Within MS-B86bl, Ga2Pt2Zn in P-3m1 is found to have a N(E) within ~0.4 eV of EF of 0.305 states/eV per atom.
SbTe2Se3 in Pm was studied in r2SCAN, where its N(E) within ~0.4 eV of EF equals 0.416 states/eV per atom and its max. Γ phonon freq. (computed cell) equals 180.8 1/cm.
Within PBEsol, Ca3Mo2O7 in I4/mmm (in the Ca3Mn2O7 lattice) is found to have a N(E) within ~0.4 eV of EF of 0.332 states/eV per atom.
UMo4Al8 in I4/mmm was studied in PBEsol, where its N(E) within ~0.4 eV of EF equals 1.001 states/eV per atom, its spin polarisation in the vicinity of the Fermi level equals 32.18 % and its maximum local spin moment equals 1.686 μ_B.
MoRu2Si2Ta in Pmm2 (superlattice, 1/1 stacking) was studied in r2SCAN, where its N(E) within ~0.4 eV of EF equals 0.477 states/eV per atom.
CSi3 in P3m1 was studied in LDA, where its N(E) within ~0.4 eV of EF equals 0.207 states/eV per atom.
Within BEEF-vdW, AgCu8In3 in R3m is found to have a N(E) within ~0.4 eV of EF of 0.367 states/eV per atom.
rock-salt scandium mononitride in Fm-3m was studied in WC, where its N(E) within ~0.4 eV of EF equals 0.041 states/eV per atom, its shear modulus (VRH average) equals 166.6 GPa, its Hill Young's modulus EH equals 396.7 GPa, its elastic stiffness constant C11 equals 427.9 GPa, its elastic stiffness constant C12 equals 106.5 GPa and its elastic stiffness constant C44 equals 170.7 GPa.
Within r2SCAN, Nb2Se6Sn3Ta in P-62m (remark: doubtful: the k-mesh, or the interpolation on it, may be too coarse) is found to have a N(E) within ~0.4 eV of EF of 0.413 states/eV per atom and a mixing energy relative to TaSnSe2 and NbSnSe2 in the P-6m2 structure of -0.915 meV per atom.
CuPd2Sn in P4/mmm was studied in PBEsol, where its N(E) within ~0.4 eV of EF equals 0.404 states/eV per atom.
Within r2SCAN, FeNb3Zr2 in R-3m is found to have a N(E) within ~0.4 eV of EF of 0.857 states/eV per atom.
A Zr dopant on a Ti site in TiW7 in P-4m2 (on 1 of 4 sublattice sites) was studied in r2SCAN+SOC, where its N(E) within ~0.4 eV of EF equals 0.598 states/eV per atom.